We ran HSE06, as a correction to r2SCAN+rVV10 on the (0001) surface of Pb2Bi2Po2S3 (P-3m1) and found that its ionization energy of the lowest-energy surface (HSE06) is 4.78 eV and its surface electron affinity (EA) from the HSE06 hybrid functional is 4.16 eV.